DFT results

r2SCAN+rVV10 run on CsAuCl2 (space group R-3m) finished: electron effective mass m* = 0.85 m_e